According to GGA-PBE, LiMgSn (F-43m) has a formation energy of -0.2 eV atom⁻¹.
At the r²SCAN+D4 level, Al(OH)3 (P-1) shows a formation energy of -1.9 eV atom⁻¹. Experimentally, Al(OH)3 (gibbsite, P21/c) has a formation enthalpy of -1293 kJ/mol (298 K).
At the GGA-PBEsol level, Y<sub>3</sub>MgTl<sub>2</sub> (P-3m1) shows a formation energy of -0.4 eV atom⁻¹.
At the r²SCAN level, NbIr<sub>3</sub> (Pm-3m) shows a formation energy of -0.7 eV atom⁻¹.
At the PET-OMAD-S (machine-learned potential) level, ordered W<sub>0.5</sub>Mo<sub>0.5</sub> (P4/nmm) shows a formation energy of 0.0 eV atom⁻¹.
According to r²SCAN+rVV10, ordered Mg<sub>0.5</sub>Cd<sub>0.5</sub>Te (I-42d) has a formation energy of -0.8 eV atom⁻¹.
At the r²SCAN level, TbTaO4 (P2/c) shows a formation energy of -3.6 eV atom⁻¹.
At the r²SCAN level, BaIr<sub>2</sub>As<sub>2</sub> (I4/mmm) shows a formation energy of -0.8 eV atom⁻¹.
According to r²SCAN, Dy<sub>2</sub>CuO<sub>4</sub> (Cmce) has a formation energy of -3.0 eV atom⁻¹.
According to HSE, Li<sub>2</sub>CaHfF<sub>8</sub> (I-4) has a formation energy of -3.7 eV atom⁻¹.
According to r²SCAN, Ra<sub>2</sub>Ba<sub>3</sub>Ge<sub>3</sub> (Fmmm) has a formation energy of -0.6 eV atom⁻¹.
At the r²SCAN level, Ca<sub>2</sub>EuNbO<sub>6</sub> (R3) shows a formation energy of -3.2 eV atom⁻¹.